{"formula": "LiScIn2I6 (lithium scandium indium iodide)", "sg": "R3", "xc": "r²SCAN+rVV10", "unit cell volume (hexagonal axes) [Å³]": 1104, "number of formula units Z": 3, "volume per atom [Å³]": 36.81}
{"formula": "Mn-Fe-Ga compound Mn4FeGa", "sg": "C2/m", "xc": "DFT (r2SCAN)", "unit cell volume (12 atoms) [Å³]": 159.8}
{"formula": "Mg3AuAl3Ge2 (magnesium gold aluminum germanide)", "sg": "P-62m", "xc": "DFT (r2SCAN)", "unit cell volume [Å³]": 161.1, "number of atoms in the cell": 9, "volume per atom [Å³]": 17.90}
{"formula": "ordered Si1.5Ge0.5C", "sg": "Pm", "xc": "PET-OMat-S (machine-learned potential)", "unit cell volume [Å³]": 165.8, "number of atoms in the cell": 12}
{"formula": "Al2Ga2MgZnO8", "sg": "Imm2", "xc": "MACE-MPA-0 (machine-learned potential)", "unit cell volume (28 atoms) [Å³]": 287.2}
{"formula": "InZr3Bi5", "sg": "P6/mmm", "xc": "DFT (r2SCAN)", "unit cell volume (Z = 1) [Å³]": 289.3}
{"formula": "Mn-Au-Sn compound MnAu2Sn6", "sg": "Immm", "xc": "MACE-MPA-0 (machine-learned potential)", "remark": "doubtful: it relaxed to a cell whose proportions differ from the given one's by over 8%", "unit cell volume [Å³]": 450.9, "number of formula units Z": 2}
{"formula": "AlOF", "sg": "Pmn21", "xc": "DFT-PBE", "unit cell volume [Å³]": 66.12, "number of atoms in the cell": 6}